{"compound": "orthorhombic AuAsTe", "space_group": "Pca21", "method": "r²SCAN+rVV10 shifted to the HSE06 gap", "long-wavelength index of refraction": 4.34, "optical permittivity ε_opt": 18.9, "n(589 nm)": 4.76, "optical birefringence (λ → ∞)": 1.184, "Δn(589 nm)": 1.786, "energy at which direct absorption first reaches 1 per micrometre [eV]": 1.00}
{"compound": "rhombohedral tristrontium aluminate", "space_group": "R32", "method": "an optimally tuned hybrid with spin-orbit coupling", "calculated energy gap [eV]": 6.77, "lab value": "Sr3Al2O6 (Pa-3): band gap 6.3 eV"}
{"compound": "cubic FeMoV2", "space_group": "Fm-3m", "method": "HSE", "lowest optical phonon frequency at Γ (imaginary shown as negative) [cm⁻¹]": 236.6}
{"compound": "orthorhombic Pd4Pt2Cu2Mn", "space_group": "Imm2", "method": "PET-OMat-S (machine-learned potential)", "mean atomic volume [Å3/atom]": 14.5}
{"compound": "monoclinic CdCu2SiSe3S", "space_group": "Cm", "method": "r²SCAN", "n for E ∥ (θ = 72° from z, φ = 180° from x)": 2.786, "n_b": 2.844, "n for E ∥ (θ = 18° from z, φ = 0° from x)": 2.849}
{"compound": "trigonal AgRu4Ir", "space_group": "P3m1", "method": "r²SCAN", "electronic density of states near the Fermi level (within about 0.2 eV) [states/eV per atom]": 0.851, "VRH shear modulus G [GPa]": 119.2, "E_Hill [GPa]": 311.1, "C11 [GPa]": 531.6, "C12 [GPa]": 175.9, "C13 [GPa]": 142.6}
{"compound": "Mg3Ag6Zn", "space_group": "P21/m", "method": "r²SCAN", "Ag 4d projected DOS at the Fermi level (states/eV per Ag atom)": 0.031, "Zn 3d projected DOS at the Fermi level (states/eV per Zn atom)": 0.004}
{"compound": "monoclinic MgSnAs2O8", "space_group": "C2/m", "system": "at 300 K", "method": "r²SCAN", "cubic-to-harmonic force ratio in percent at classical thermal displacements": 15, "percent of heat-carrying phonon scattering due to four-phonon processes": 5, "percentage contribution of tunneling to thermal conductivity": 3}
{"compound": "SrAl4", "space_group": "I4/mmm", "method": "r²SCAN", "enthalpy of formation [eV atom⁻¹]": -0.26}
{"compound": "monoclinic C7H6BNO2", "space_group": "P21/c", "method": "r²SCAN+rVV10", "electron m* at 9° relative to the a axis [m0]": 2.5, "electron effective mass at 9° from the normal to the ab plane [m0]": 6.7, "electron effective mass along b [m0]": 8.9}
{"compound": "monoclinic Y3Te2S", "space_group": "C2/m", "method": "r²SCAN+rVV10", "mean atomic volume [Å3/atom]": 26.2}
{"compound": "tetragonal Co8Mn4Si2AsP(001) surface", "space_group": "P4/mmm", "method": "r²SCAN", "surface energy σ [J/m2]": 2.13}
{"compound": "SrSb2", "space_group": "P21/m", "method": "r²SCAN+rVV10", "electronic DOS at the Fermi energy [per eV per atom]": 0.031}
{"compound": "trigonal V6Ca10O25", "space_group": "P-3", "method": "r²SCAN shifted to the HSE06 gap", "energy at which direct absorption first reaches 1 per micrometre [eV]": 4.11, "calculated E_onset − E_g [eV]": 0.11, "energy at which direct absorption first reaches 10 per micrometre [eV]": 5.54, "direct optical absorption coefficient α at λ = 589 nm [per μm]": 0.00, "theoretical maximum power conversion efficiency of a 0.5 μm thick solar cell from direct absorption [%]": 0.0}
{"compound": "tetragonal W4TiSi10", "space_group": "I4/mmm", "method": "r²SCAN", "electronic DOS at the Fermi energy [per eV per atom]": 0.17}
{"compound": "rhombohedral HfNbP3O12", "space_group": "R3c", "method": "r²SCAN", "cohesive energy E_c including the spin-orbit interaction [eV atom⁻¹]": 6.14}
{"compound": "zircon-type scandium orthovanadate", "space_group": "I41/amd", "system": "Sc 2p3/2", "method": "HSE", "electron binding energy with the valence band edge E_v taken as zero [eV]": 398.49}
{"compound": "orthorhombic CuPd6Ni2", "space_group": "Fmmm", "method": "r²SCAN", "Ni local moment [μB]": 1.16, "Cu local moment [μB]": 0.06}
{"compound": "cubic Mg6GeO8", "space_group": "Fm-3m", "system": "-3% biaxial strain in the (001) plane", "method": "HSE06+BSE", "index of refraction at 589 nm (excitons included)": 1.810}
{"compound": "hexagonal Zr2CSb", "space_group": "P63/mmc", "method": "r²SCAN", "plasma frequency [eV]": 4.8, "Fermi velocity v_F (rms) [×10⁶ m/s]": 0.57, "density of states at the Fermi level for both spins [per eV per atom]": 0.49, "λ_ep": 0.58, "electron–phonon transport coupling constant λ_tr": 0.59, "phonon energy at 50% of the integrated transport EPC strength λ_tr [meV]": 18}
{"compound": "GaSnO2", "space_group": "R-3m", "method": "GGA-PBEsol", "Poisson's ratio ν_H in the Hill approximation": 0.323, "longitudinal wave velocity of the polycrystalline aggregate [km/s]": 5.568, "transverse sound velocity v_t of the polycrystalline aggregate [km/s]": 2.850, "Θ_D (elastic) [K]": 401.3}
{"compound": "rhombohedral BTeF", "space_group": "R3m", "method": "HSE06+D3(BJ)", "calculated energy gap [eV]": 2.65}
{"compound": "monoclinic C14H6CaCuN2O8", "space_group": "P21/c", "method": "r²SCAN+rVV10", "C46 [GPa]": -4.4}
{"compound": "Rh2Cu3", "space_group": "R-3m", "method": "AM05+SOC", "electronic density of states near the Fermi level (within about 0.2 eV) [states/eV per atom]": 1.247, "maximum local spin moment [μB]": 0.676, "magnitude of the largest atomic orbital magnetic moment [μB]": 0.094}